Simulation summary

Compound	Symmetry	Method	Unit cell volume (Z = 1) [Å³]
RbBeB3O6	P-6	r2SCAN+rVV10	137.3
Pb2TiVO6	P4/mmm	SevenNet-l3i5 (machine-learned potential)	123.5